When AlNi12P3 (P4/mmm, no. 123) is calculated with r2SCAN+rVV10, the volume of the conventional unit cell is 166.0 Å³ and the number of atoms in the cell is 16.